| formula | space group | experimental value | theory | result |
|---|---|---|---|---|
| Cs2TaCl4F2 | C2/m, #12 | - | r²SCAN+rVV10 | Néel transition temperature 8.2 K; magnetic ordering temperature in the mean-field approximation 15 K; Curie-Weiss temperature θ_CW -15 K; energy span of the magnon dispersion 7.9 meV; maximum spin wave speed c_max 6.2 km s⁻¹; smallest spin wave velocity 0.62 km s⁻¹ |
| VMoCoPt | Pmmm, #47 | - | r2SCAN | Néel transition temperature 240 K; magnetic ordering temperature in the mean-field approximation 389 K; energy span of the magnon dispersion 227 meV; maximum spin wave speed c_max 62 km s⁻¹; smallest spin wave velocity 22 km s⁻¹ |
| Rb2MoOBr5 | I4mm | - | r²SCAN+U+rVV10 | Néel transition temperature 5.3 K; magnetic ordering temperature in the mean-field approximation 13 K; Curie-Weiss temperature θ_CW -13 K; energy span of the magnon dispersion 6.6 meV; maximum spin wave speed c_max 5.2 km s⁻¹ |
| CsMnInTe3 | C2/c, #15 | - | r2SCAN | Néel transition temperature 94 K; magnetic ordering temperature in the mean-field approximation 230 K; Curie-Weiss temperature θ_CW -241 K; energy span of the magnon dispersion 24 meV; maximum spin wave speed c_max 11 km s⁻¹; smallest spin wave velocity 0.07 km s⁻¹ |
| α-FeSO4 | - | Néel temperature = 23.5 K (α), Curie-Weiss temperature = -30.5 K (orthorhombic) | r²SCAN+U | Néel transition temperature 19 K; magnetic ordering temperature in the mean-field approximation 24 K; Curie-Weiss temperature θ_CW -21 K; energy span of the magnon dispersion 4.7 meV; maximum spin wave speed c_max 1.8 km s⁻¹; smallest spin wave velocity 0.61 km s⁻¹ |
| SrCoP2O7 | P2_1/c, #14 | - | r²SCAN+U | Néel transition temperature 2.1 K; magnetic ordering temperature in the mean-field approximation 3.4 K; Curie-Weiss temperature θ_CW -3.0 K; energy span of the magnon dispersion 0.62 meV; maximum spin wave speed c_max 0.30 km s⁻¹; smallest spin wave velocity 0.16 km s⁻¹ |
| MnGa2O4 | Fd-3m | Néel temperature = 33 K (spinel), Curie-Weiss temperature = -128 K (spinel, tetrahedral-site term of two-term Curie-Weiss fit) | r²SCAN+U | Néel transition temperature 51 K; magnetic ordering temperature in the mean-field approximation 84 K; Curie-Weiss temperature θ_CW -100 K; energy span of the magnon dispersion 8.4 meV; maximum spin wave speed c_max 2.7 km s⁻¹ |
| SrMn3(PO4)3 | Imma, #74 | - | r²SCAN+U | Néel transition temperature 36 K; magnetic ordering temperature in the mean-field approximation 66 K; Curie-Weiss temperature θ_CW 38 K; energy span of the magnon dispersion 15 meV; maximum spin wave speed c_max 0.73 km s⁻¹; smallest spin wave velocity 0.33 km s⁻¹ |
| Gd2HfO5 | Cmcm, #63 | - | r2SCAN | Néel transition temperature 3.7 K; magnetic ordering temperature in the mean-field approximation 12 K; Curie-Weiss temperature θ_CW -16 K; energy span of the magnon dispersion 1.0 meV; maximum spin wave speed c_max 0.42 km s⁻¹ |
| MnNiSb4 | P2/m, #10 | - | r2SCAN | Néel transition temperature 296 K; magnetic ordering temperature in the mean-field approximation 359 K; energy span of the magnon dispersion 84 meV; maximum spin wave speed c_max 32 km s⁻¹; smallest spin wave velocity 23 km s⁻¹ |
| Li8Fe4O11 | P1, #1 | - | r²SCAN+U | Néel transition temperature 69 K; magnetic ordering temperature in the mean-field approximation 172 K; Curie-Weiss temperature θ_CW -25 K; energy span of the magnon dispersion 28 meV; maximum spin wave speed c_max 3.7 km s⁻¹; smallest spin wave velocity 1.2 km s⁻¹ |
| NaLaFeWO6 | P2_1, #4 | - | r²SCAN+U | Néel transition temperature 11 K; magnetic ordering temperature in the mean-field approximation 17 K; Curie-Weiss temperature θ_CW -25 K; energy span of the magnon dispersion 2.6 meV |